| compound | space group | case | functional | remark | result |
|---|---|---|---|---|---|
| Ag2 Li1 Sb2 Yb1 | P3̄m1 | (0001) in-plane biaxial strain of +3% | DFT (PBEsol) | - | atomic volume 21.9 A^3/atom |
| YMg14Fe | Amm2 | - | DFT (r2SCAN) | - | mean atoms-in-molecules (AIM) basin volume for Y 21.6 Å^3; mean atoms-in-molecules (AIM) basin volume for Mg 19.4 Å^3; mean atoms-in-molecules (AIM) basin volume for Fe 53.3 Å^3 |
| ZrAg2Zn | F-43m | - | DFT (r2SCAN) | - | real part of the dielectric function at 633 nm 1.4; dielectric loss factor ε″ at 633 nm wavelength 13 |
| In2Ga2PSb3 | P3m1 | -1.6% uniaxial strain along [0001] | DFT (PBEsol) | - | atomic volume 29.1 A^3/atom |
| O12 P4 W1 | C2/c | - | r2SCAN+U | - | antiferromagnetic transition temperature 1.4 K; T_MFA 3.3 K; Weiss constant θ -3.1 K; magnon bandwidth 0.86 meV; maximum spin-wave velocity 0.63 km s⁻¹; spin-wave velocity along the slowest direction 0.02 km s⁻¹ |
| Nd1 S6 Y3 | P2₁/m | - | DFT (r2SCAN) | 4f levels left out | E_hull 0.0 meV/atom; density 4.21 g/cm³ |
| BaSnTeO6 | P-31c | - | DFT (r2SCAN) | - | Ba RMS displacement per axis at 298 K 0.096 angstrom; Sn RMS displacement per axis at 298 K 0.075 angstrom; Te RMS displacement per axis at 298 K 0.070 angstrom; O RMS displacement per axis at 298 K 0.096 angstrom |
| Cd2SiS4 | I-42m | - | hybrid DFT (HSE06) | - | calculated band gap 3.29 eV |